At the DFT (r2SCAN) level, NbIrCo [Cmcm] shows a cell volume V (12 atoms) of 165.8 Å³. At the DFT-PBEsol level, Al2NP [Pmn2_1] shows a unit cell volume of 116.6 Å³ and a number of atoms in the cell of 8. According to DFT-PBEsol, In2AlAs3 [C2221] has a cell volume of 628.3 Å³ and a number of atoms in the cell of 24. At the PET-OMat-S (machine-learned potential) level, Be3HgS3Te [R3m] shows a cell volume (hexagonal axes) of 459.2 Å³ and a number of formula units Z of 3. According to r²SCAN+rVV10, YI2 [R3m] has a cell volume (hexagonal axes) of 322.8 Å³ and a number of atoms in the cell of 9. According to DFT (r2SCAN), orthorhombic NiGe [Pnma] has a unit-cell volume of 106.3 Å³ and a number of formula units Z of 4. According to DFT (r2SCAN), Cs2N3Br [P4/mbm] has a conventional cell volume (12 atoms) of 333.9 Å³. According to SCAN, Nb2C [Pnma] has a volume of the unit cell (Z = 4) of 168.1 Å³. According to rigid-ion Morse (force field), Ca3BaO4 [Pm-3m] has a conventional cell volume of 124.4 Å³ and a number of formula units Z of 1. At the DFT (LDA) level, Rh3Zr2Y [P4/mmm] shows a unit cell volume of 105.7 Å³ and a number of atoms in the cell of 6. According to SevenNet-l3i5 (machine-learned potential), Al2GaBSb4 [Pm] has a cell volume V (8 atoms) of 212.7 Å³. At the SevenNet-0+D3(BJ) (machine-learned potential) level, HfCs2I6 [Fm-3m] shows a volume of the unit cell (Z = 4) of 1551 Å³ and a volume per atom of 43.07 Å³.